formula	space group	case	method	result
Ca4P6O19	P-1	Cl on O's site, site 2i at 0.18 0.97 0.44	r²SCAN with HSE06 band edges	(+/-) level relative to the valence band maximum 4.62 eV; (+/-) level's depth below the conduction band minimum 2.82 eV
Sn2OClF	Cmme	-	r²SCAN with spin–orbit coupling	r2SCAN+SOC band gap 2.20 eV
Se₃TaTeW	Pm, monoclinic	-	r²SCAN+rVV10	5d orbital population per Ta atom (occupied states) 4.0; 5d orbital population per W atom (occupied states) 5.0; tungsten 5d band centre (filled states only, valence band top at zero) -2.58 eV; 5s orbital population per Te atom (occupied states) 1.8; tellurium 5s band centre (filled states only, valence band top at zero) -11.05 eV; 5p orbital population per Te atom (occupied states) 4.1
ZnMoTeO6	P21212	Ho on Te's site	r²SCAN+rVV10 with HSE06 band edges	300 K emission peak width (FWHM) for capture of a CBM electron by the 0 charge state 0.62 eV
Sr₄Zr₃TiO₁₂ (strontium zirconium titanium oxide)	P1̄, triclinic	substitutional N impurity at the O site (N_O), Wyckoff site 2i, x = 0.24, y = 0.73, z = 0.53	DD-RSH-CAM	(3+/2+) level relative to the valence band maximum 2.71 eV; (3+/2+) level's depth below the conduction band minimum 2.83 eV
Ag₂CdS₄Si	Pmn2₁, orthorhombic	conduction electrons	HSE06 with spin–orbit coupling	S (900 K, doping 1e+18 cm⁻³) -451 μV/K; S (900 K, doping 1e+19 cm⁻³) -258 μV/K; S (900 K, doping 1e+20 cm⁻³) -99 μV/K
Co2PdNb4Se12	C2/m	-	r²SCAN+rVV10	3d orbital population per Co atom (occupied states) 7.8; occupied Co 3d band center relative to the Fermi level -1.82 eV; 4d orbital population per Pd atom (occupied states) 8.9; occupied Pd 4d band center relative to the Fermi level -2.96 eV; 4d orbital population per Nb atom (occupied states) 4.1; 4p orbital population per Se atom (occupied states) 4.3
C₁₉H₁₃NO	P1̄, triclinic	-	r²SCAN+rVV10	convex hull distance ΔE_hull 178 meV atom⁻¹; cohesive energy 5.46 eV/atom; mass per unit volume 1.45 g/cm^3
manganese(III) sulfate	P2₁/c, monoclinic	-	HSE06 hybrid DFT	maximum absolute site-projected moment within Mn spheres 3.36 μ_B
Al₂S₃SeZn	P1, triclinic	(001) face, top layer a half-occupied layer of Al, then Se, from the bulk band edges	r2SCAN meta-GGA	VBM depth below vacuum 6.85 eV
YRu2GeSi	I4mm	-	r2SCAN meta-GGA	mean Bader atomic volume of yttrium 15.1 Å^3; mean Bader atomic volume of ruthenium 19.6 Å^3; mean Bader atomic volume of germanium 17.4 Å^3; mean Bader atomic volume of silicon 13.7 Å^3
AlGa₃PSb₃	Pmm2, orthorhombic	-	r²SCAN50	theoretical direct band gap 2.933 eV
C4H5CdN2O4P	P21/c	(100) surface, ending in H (out of CHN) over CN (out of CHN) and C2H2, from the bulk band edges	r²SCAN+rVV10	VBM depth below vacuum 5.99 eV
InNbF₆ (indium niobium fluoride)	R3̄m, rhombohedral	-	r2SCAN meta-GGA	2p orbital population per F atom (occupied states) 5.5; fluorine 2p band centre (filled states only, valence band top at zero) -4.17 eV
lithium hexahydroxostannate	P2₁/c, monoclinic	temperature: 300 K	r2SCAN meta-GGA	phonon thermal conductivity (κ_ph) 4.7 W/(m·K); phonon thermal conductivity of the isotopically pure crystal 4.7 W/(m·K); lattice thermal conductivity at a grain size of 100 nm 3.5 W/(m·K); ρc_v 2.69 MJ/(m³ K)
Zr-Rh-Al compound ZrRhAl	Pnma, orthorhombic	-	r2SCAN meta-GGA	L* (CIELAB colour) 78; CIE 1976 a* coordinate 2; CIELAB yellow-blue coordinate b* 2; CIE 1976 a,b chroma 3
Rb₂NaAlAs₂ (rubidium sodium aluminum arsenide)	Ibam, orthorhombic	-	r²SCAN+rVV10	phonon cutoff frequency 334 cm⁻¹; mean vibrational frequency 143 cm⁻¹; Debye temperature from the mean phonon frequency 275 K; widest gap in the phonon density of states 29 cm⁻¹; zero-point energy correction 26.7 meV atom⁻¹; isochoric specific heat capacity (298 K) 0.384 J/g·K
Rh-Pt-Zn compound RhPtZn	Pm, monoclinic	-	r2SCAN meta-GGA	PDOS(E_F) of rhodium 4d orbitals per eV per atom of Rh 1.04; PDOS(E_F) of platinum 5d orbitals per eV per atom of Pt 0.49; PDOS(E_F) of zinc 3d orbitals per eV per atom of Zn 0.014
scheelite-type yttrium orthovanadate	-	hole transport	r²SCAN with spin–orbit coupling	S (900 K, doping 1e+18 cm⁻³) 856 μV/K; S (900 K, doping 1e+19 cm⁻³) 658 μV/K; S (900 K, doping 1e+20 cm⁻³) 460 μV/K; S (900 K, doping 1e+21 cm⁻³) 263 μV/K
SrPdSi₃ (strontium palladium silicide)	I4mm, tetragonal	-	r2SCAN meta-GGA	ε_2^inter(0.5 eV) 58; ε_2^inter(0.75 eV) 47; ε_2^inter(1 eV) 38; ε_2^inter(1.25 eV) 25; ε_2^inter(1.5 eV) 14; ε_2^inter(2 eV) 11
Ti2RuCu	P4/mmm	-	r2SCAN meta-GGA	PDOS(E_F) of titanium 3d orbitals per eV per atom of Ti 1.40; PDOS(E_F) of ruthenium 4d orbitals per eV per atom of Ru 0.21; PDOS(E_F) of copper 3d orbitals per eV per atom of Cu 0.28
P₂PtS₃Sc₆	C2/m, monoclinic	-	r2SCAN meta-GGA	3d orbital population per Sc atom (occupied states) 1.9; occupied Sc 3d band center relative to the Fermi level -3.19 eV; 5d orbital population per Pt atom (occupied states) 9.0; occupied Pt 5d band center relative to the Fermi level -3.75 eV; 3p orbital population per P atom (occupied states) 4.1; occupied P 3p band center relative to the Fermi level -3.36 eV
Cd₅PoS₄	I4̄m2, tetragonal	-	r²SCAN+rVV10	E_f -0.66 eV/atom
CsLuScF₇ (cesium lutetium scandium fluoride)	Amm2, orthorhombic	-	SOGGA	mean atomic volume 15.7 Å^3/atom